Calculated properties

Compound; Symmetry; Functional; Nearest-neighbour Zn–Zn distance [Å]; d_NN(Ag–Zn) [Å]; d_NN(Ba–Ag) [Å]
tetragonal Ag2 Ba1 Zn2; I4/mmm, No. 139; DFT-r2SCAN; 2.63; 2.68; 3.47